DFT results

- monoclinic Ge₈OSb₁₅Zn₈ in C2, monoclinic: HSEsol total spin moment per formula unit 0.00 μB
- orthorhombic BCr: PBE+D3 total spin moment per formula unit 0.00 μB
- VRu2Si in P42/mmc: MS2 (remark: another spin order may be lower) total spin moment per formula unit 0.88 μB
- hexagonal AuIn₃Ni₄ in P-6m2, hexagonal: r2SCAN (remark: another spin order may be lower) total spin moment per formula unit 2.39 μB